First-principles data

Task: estimate the r2SCAN result for InLaPO (space group #166).
Answer: elastic constant C11 150 GPa, elastic constant C12 53.5 GPa, elastic constant C13 47.3 GPa, elastic constant C33 141 GPa, elastic constant C44 42.3 GPa and elastic constant C14 -8.7 GPa

Task: estimate the PBEsol, Reuss's bound, as under hydrostatic pressure result for rhodochrosite (manganous carbonate).
Answer: bulk modulus B0 103 GPa
In the lab, it shows a bulk modulus of 114 GPa (rhodochrosite, 300 K).

Q: What does r2SCAN give for Mn2DyGe2 (space group #139)?
A: The dysprosium 5d occupation number per atom is 2.2, the Dy 5d-band center vs. EF (occupied states) is -2.84 eV, the manganese 3d occupation number per atom is 5.6, the Mn 3d-band center vs. EF (occupied states) is -3.10 eV, the germanium 4s occupation number per atom is 1.4 and the Ge 4s-band center vs. EF (occupied states) is -9.40 eV.

Q: What does r2SCAN give for Nb6PtSb (space group Pm-3)?
A: The L* is 84, the CIELAB a* is 2, the CIELAB b* is 2 and the chroma C* is 3.

Q: What does MS0 give for a (11-20)-oriented SnZr4C2Sb surface (space group #187) (thickness t = 5.1 Å) (remark: doubtful: it includes the strain energy of another functional's geometry)?
A: The surface energy per unit area is 1.85 J/m².

Task: estimate the r2SCAN+rVV10 result for C4H3BF2LiNO4 (space group #62).
Answer: me* along b 13 m0 and electron effective mass along a 13 m0

Q: What does r2SCAN give for Zn2PdMgLa (space group #44) (remark: metallic, and in good metals electrons carry most of the heat)?
A: The ratio of bulk modulus to shear modulus is 3.47, the vl is 3.86 km s⁻¹, the transverse elastic wave velocity vt is 1.76 km s⁻¹, the mean acoustic wave velocity is 1.98 km s⁻¹, the T_Debye is 216 K and the minimum lattice thermal conductivity is 0.55 W/m·K.

Task: estimate the HISS result for Pd12MnHf3 (space group #123) (applied [001]–[110] shear of +3%) (remark: doubtful: the result may have an error that comes from the set-up or the analysis).
Answer: largest local magnetic moment (spin contribution) 4.614 μ_B

Task: estimate the r2SCAN result for Mg2Pt3Ge (space group P63/mmc).
Answer: unscreened Drude plasma frequency ħω_p 4.21 eV, minimum unscreened plasma energy over polarizations 3.36 eV, lowest-energy plasmon 16.18 eV, −Re(ε)/Im(ε) at a wavelength of 633 nm 0.16, fraction of incident sunlight absorbed by an opaque specimen 41 % and daylight transmission at 10 nm thickness 26 %

Task: estimate the r2SCAN result for Ti3Ir2AuGa2Al (space group Amm2).
Answer: crystal density 10.66 g/cc, average nearest-neighbor distance 2.625 Å, lattice parameter a 3.022 Å, b lattice parameter 12.63 Å, unit cell dimension c 7.276 Å and avg. NN distance at the Au site (11 neighbors) 2.740 Å

Q: What does r2SCAN+rVV10 with HSE06 band edges give for interstitial Zn in CdZn2Te3 (space group Cc) (in the growth that favours it most)?
A: The ΔEf(q = +2) with the Fermi energy at the VBM is -0.07 eV, the ΔEf(q = +1) with the Fermi energy at the VBM is 1.19 eV, the ΔEf(q = 0) with the Fermi energy at the VBM is 2.61 eV, the ΔEf(q = -1) with the Fermi energy at the VBM is 4.98 eV and the ΔEf(q = -2) with the Fermi energy at the VBM is 6.90 eV.

Q: What does r2SCAN give for InCuZr (space group #63)?
A: The Vzz(Zr) is 1.67 ×10²¹ V/m², the asymmetry parameter of the electric field gradient at Zr is 0.66, the absolute value of eQV_zz/h at the zirconium nucleus is 7.10 MHz, the max. NQR freq. (Zr) is 1.99 MHz, the Vzz(Cu) is -0.62 ×10²¹ V/m² and the asymmetry parameter of the electric field gradient at Cu is 0.76.

Task: estimate the HSE06, with r2SCAN's spin-orbit correction result for LiCd2InTe4 (space group I-4).
Answer: computed bandgap of the PV cell absorber 1.53 eV

Q: What does r2SCAN+SOC give for ZnMg2AsN (space group #123)?
A: The magnitude of the valence-band spin splitting is 0.00 meV, the spin-splitting parameter α of the valence band is 0.00 eV Å, the conduction-band spin splitting is 0.00 meV and the SOC-induced spin-splitting parameter α (conduction band) is 0.00 eV Å.

Task: estimate the AMSET without the carriers' screening of phonons (r2SCAN's bands fitted to HSE06's, with spin-orbit coupling) result for ordered AgIn0.5Ga0.5TeSe (space group #5) (temperature: 900, bands: hse06, carriers: holes, doping: 19).
Answer: S (AMSET, p = 10¹⁹ cm⁻³, T = 900 K) 451 uV/K, peak thermoelectric power factor (PF) for holes calculated with AMSET at 900 K 12.5 μW/(cm K²), peak thermoelectric power factor (PF) for holes along the most favorable axis calculated with AMSET at 900 K 13.4 μW/(cm K²), ratio of the maximum p-type power factor along the best axis to the worst-axis power factor at the same carrier concentration (AMSET, 900 K) 1.1 and ZT_max (p-type, T = 900 K, κph assumed) 0.80

Q: What does r2SCAN give for Rh5InS8 (space group #216) (remark: may be too low, without LO-TO splitting)?
A: The highest lattice vibrational frequency is 411 cm-1.

Q: What does optB88-vdW give for a (100)-oriented GaTi3 surface (space group #59) (thickness t = 9.2 Å)?
A: The computed bandgap is 0.00 eV.

Q: What does r2SCAN+rVV10 give for GdFrSe2 (space group #166)?
A: The Vzz(Fr) is -37.6 ×10²¹ V/m², the asymmetry parameter of the electric field gradient at Fr is 0.00, the Vzz(Gd) is 3.83 ×10²¹ V/m², the asymmetry parameter of the electric field gradient at Gd is 0.01, the absolute value of eQV_zz/h at the gadolinium nucleus is 117 MHz and the max. NQR freq. (Gd) is 58.7 MHz.

Q: What does r2SCAN+rVV10 and r2SCAN give for zirconium disulphide (ZrS2) (space group #186)?
A: The maximum longitudinal piezoelectric coefficient e33* is 0.03 C/m2, the maximum longitudinal piezoelectric strain coefficient is 3.7 pC/N, the largest shear component of the piezoelectric strain tensor is 9.9 pC/N, the magnitude of the piezoelectric charge constant under hydrostatic pressure is 0.7 pC/N, the maximum g33 over all directions is 16.3 mV m/N and the maximum k_t² is 0.0 %.

Task: estimate the r2SCAN result for Sn2NiFeTa2 (space group #122).
Answer: distance to the convex hull 0.0 meV/atom, cohesive energy Ec 5.45 eV per atom, crystal density 11.3 g/cc and formation energy E_f calculated with spin–orbit coupling (SOC) -0.159 eV per atom

Q: What does a thermal average over PBEsol's bands (fitted to HSE06's) give for Ba2PCl (space group #166)?
A: The electron effective mass for conductivity calculations is 0.50 m0.

Task: estimate the HSE06 result for a (110)-oriented KRb2OCl surface (space group #63) (thickness t = 11.8 Å).
Answer: computed bandgap 1.78 eV

Task: estimate the N12 result for the Zr_{V} defect in VCuMgO4 (space group #63) (on 1 of 4 sublattice sites).
Answer: total spin magnetic moment of the cell 1 μ_B and largest local magnetic moment (spin contribution) 0.222 μ_B

Task: estimate the r2SCAN+rVV10 result for InZnAgTe3 (space group #8) (at 300 kelvin).
Answer: median mean free path (MFP) of heat-conducting phonons 61 nm, v_median of heat-carrying phonons 1.6 km s⁻¹ and median lifetime of the phonons responsible for heat conduction 33 ps